Computed values

When electrons in the conduction band of Ba$_{3}$CaGe$_{2}$ (Ibam) is calculated with HSE06 + SOC, the Seebeck coefficient at 300 K (doping 1e+18 per cm³) is -334 μV/K, the Seebeck coefficient at 300 K (doping 1e+19 per cm³) is -156 μV/K and the Seebeck coefficient at 300 K (doping 1e+20 per cm³) is -46 μV/K.
We ran r2SCAN + SOC on electrons in Ba2DyNbO6 (Fm-3m) and found that its Seebeck coefficient at 300 K (doping 1e+18 per cm³) is -667 μV/K, its Seebeck coefficient at 300 K (doping 1e+19 per cm³) is -469 μV/K, its Seebeck coefficient at 300 K (doping 1e+20 per cm³) is -274 μV/K and its Seebeck coefficient at 300 K (doping 1e+21 per cm³) is -91 μV/K.
When electrons in the conduction band of MgZn$_{2}$TeO$_{6}$ (C2/c) is calculated with r2SCAN + SOC, the Seebeck coefficient at 300 K (doping 1e+18 per cm³) is -347 μV/K, the Seebeck coefficient at 300 K (doping 1e+19 per cm³) is -163 μV/K and the Seebeck coefficient at 300 K (doping 1e+20 per cm³) is -46 μV/K.
When electrons in the conduction band of WMo$_{3}$Se$_{4}$S$_{4}$ (P3m1) is calculated with HSE06 + SOC, the Seebeck coefficient at 300 K (doping 1e+18 per cm³) is -456 μV/K, the Seebeck coefficient at 300 K (doping 1e+19 per cm³) is -258 μV/K, the Seebeck coefficient at 300 K (doping 1e+20 per cm³) is -77 μV/K and the Seebeck coefficient at 300 K (doping 1e+21 per cm³) is -31 μV/K.
When holes in the valence band of SiAs$_{4}$Te$_{7}$ (P$\bar{3}$m1) is calculated with r2SCAN + SOC (remark: The undoped crystal's own electrons and holes change the coefficient by 10 μV/K or more up to 10¹⁹ per cm³ at 300 K, up to 10²⁰ at 600 K and up to 10²⁰ at 900 K, and the second set's often at heavier doping and lower temperature too. Those values, of which some even have their sign reversed, hang on the gap, and on giving electrons and holes the same relaxation time. r2SCAN usually makes a gap too narrow. HSE06 gives these bands a gap of 0.17 eV), the Seebeck coefficient at 300 K (doping 1e+19 per cm³) is 214 μV/K and the Seebeck coefficient at 300 K (doping 1e+20 per cm³) is 148 μV/K.
We ran r2SCAN + SOC on holes in BaCa2MgSi2O8 (P-3m1) and found that its Seebeck coefficient at 300 K (doping 1e+18 per cm³) is 654 μV/K, its Seebeck coefficient at 300 K (doping 1e+19 per cm³) is 457 μV/K, its Seebeck coefficient at 300 K (doping 1e+20 per cm³) is 264 μV/K and its Seebeck coefficient at 300 K (doping 1e+21 per cm³) is 123 μV/K.
When holes in the valence band of La$_{5}$O$_{2}$NS$_{4}$ (C2/m) is calculated with HSE06 + SOC, the Seebeck coefficient at 300 K (doping 1e+18 per cm³) is 614 μV/K, the Seebeck coefficient at 300 K (doping 1e+19 per cm³) is 416 μV/K and the Seebeck coefficient at 300 K (doping 1e+20 per cm³) is 214 μV/K.
When electrons in the conduction band of hexagonal Cs$_{2}$NaGaF$_{6}$ is calculated with r2SCAN + SOC, the Seebeck coefficient at 300 K (doping 1e+18 per cm³) is -404 μV/K, the Seebeck coefficient at 300 K (doping 1e+19 per cm³) is -213 μV/K and the Seebeck coefficient at 300 K (doping 1e+20 per cm³) is -68 μV/K.
When electrons in the conduction band of Nd$_{2}$O$_{2}$Se (P$\bar{3}$m1) is calculated with HSE06, the Seebeck coefficient at 300 K (doping 1e+18 per cm³) is -487 μV/K, the Seebeck coefficient at 300 K (doping 1e+19 per cm³) is -291 μV/K, the Seebeck coefficient at 300 K (doping 1e+20 per cm³) is -119 μV/K and the Seebeck coefficient at 300 K (doping 1e+21 per cm³) is -31 μV/K.
When electrons in the conduction band of CaAl$_{2}$Si$_{2}$ (P$\bar{3}$m1) is calculated with r2SCAN + SOC (remark: The undoped crystal's own electrons and holes change the coefficient by 10 μV/K or more up to 10²⁰ per cm³ at 300 K, up to 10²⁰ at 600 K and up to 10²¹ at 900 K, and the second set's often at heavier doping and lower temperature too. Those values hang on the overlap, and on giving electrons and holes the same relaxation time. r2SCAN can close a real gap. HSE06 gives these bands no gap), the Seebeck coefficient at 300 K (doping 1e+18 per cm³) is -25 μV/K, the Seebeck coefficient at 300 K (doping 1e+19 per cm³) is -26 μV/K, the Seebeck coefficient at 300 K (doping 1e+20 per cm³) is -30 μV/K and the Seebeck coefficient at 300 K (doping 1e+21 per cm³) is -28 μV/K.
When electrons in the conduction band of SrSe$_{2}$ (I4/mcm) is calculated with r2SCAN + SOC (remark: The undoped crystal's own electrons and holes change the coefficient by 10 μV/K or more up to 10¹⁸ per cm³ at 900 K, and the second set's often at heavier doping and lower temperature too. Those values hang on the gap, and on giving electrons and holes the same relaxation time. r2SCAN usually makes a gap too narrow. HSE06 gives these bands a gap of 1.47 eV), the Seebeck coefficient at 300 K (doping 1e+18 per cm³) is -579 μV/K, the Seebeck coefficient at 300 K (doping 1e+19 per cm³) is -382 μV/K, the Seebeck coefficient at 300 K (doping 1e+20 per cm³) is -197 μV/K and the Seebeck coefficient at 300 K (doping 1e+21 per cm³) is -79 μV/K.
When holes in Ag2ZnSiS4 (Pmn21) is calculated with r2SCAN + SOC, the Seebeck coefficient at 300 K (doping 1e+18 per cm³) is 554 μV/K, the Seebeck coefficient at 300 K (doping 1e+19 per cm³) is 357 μV/K, the Seebeck coefficient at 300 K (doping 1e+20 per cm³) is 178 μV/K and the Seebeck coefficient at 300 K (doping 1e+21 per cm³) is 64 μV/K.